r²SCAN run on MnPd6Au2 [P-1] finished: E above hull = 18 meV/atom, cohesive energy per atom = 4.06 eV/atom, D(EF) = 0.63 per eV per atom, γ_band = 13.32 mJ/(mol K²), density ρ = 12.93 g/cm^3, E_form (SOC) = -0.209 eV/atom
r²SCAN run on Sr4RhAg2 [C2/m] finished: E above hull = 46 meV/atom, cohesive energy per atom = 2.83 eV/atom, D(EF) = 0.56 per eV per atom, γ_band = 9.24 mJ/(mol K²), density ρ = 4.71 g/cm^3
PET-OMAD-S (machine-learned potential) run on CuIn2 [Fm-3m] finished: wavenumber of the lowest-lying optical phonon at the Brillouin zone centre (negative if imaginary) = 122.3 cm⁻¹, mean linear thermal expansivity at room temperature = 24.15 ppm/K, overall Grueneisen parameter (T = 300 K) = 2.437, isobaric heat capacity at room temperature = 76.65 J/(mol K), entropy at 298.15 K = 127.47 J/(mol K)
r²SCAN+rVV10 run on TmOI [P4/nmm] finished: vibrational entropy at 50 K = 15.6 J/(mol K), vibrational entropy at 100 K = 39.6 J/(mol K), vibrational entropy at 200 K = 74.7 J/(mol K), vibrational entropy at 298 K = 99.3 J/(mol K), vibrational entropy at 600 K = 147.6 J/(mol K), vibrational entropy at 1000 K = 185.1 J/(mol K)
r²SCAN run on YPd7Sb2 [I4/mmm] finished: E above hull = 45 meV/atom, cohesive energy per atom = 4.39 eV/atom, D(EF) = 0.41 per eV per atom, γ_band = 9.6 mJ/(mol K²), density ρ = 9.69 g/cm^3, E_form (SOC) = -0.592 eV/atom
r²SCAN run on Tm3Au3Sb4 [I-43d] finished: heat capacity at constant volume (50 K) = 133 J/(mol K), heat capacity at constant volume (100 K) = 206 J/(mol K), heat capacity at constant volume (200 K) = 237 J/(mol K), heat capacity at constant volume (298 K) = 244 J/(mol K), heat capacity at constant volume (600 K) = 248 J/(mol K), heat capacity at constant volume (1000 K) = 249 J/(mol K)
r²SCAN run on Sr2Cu5Si3 [Ibam] finished: E above hull = 74 meV/atom, cohesive energy per atom = 3.96 eV/atom, D(EF) = 0.36 per eV per atom, γ_band = 8.6 mJ/(mol K²), density ρ = 5.55 g/cm^3
r²SCAN run on Ti2CuAg [P4mm] finished: E above hull = 29 meV/atom, cohesive energy per atom = 4.10 eV/atom, D(EF) = 0.58 per eV per atom, γ_band = 5.44 mJ/(mol K²), density ρ = 7.17 g/cm^3